compound; symmetry; theory; maximum refractive index over all polarization directions at a wavelength of 633 nm
LuTaO4; P2/c; r2SCAN with the gap of HSE06, with independent particles; 2.12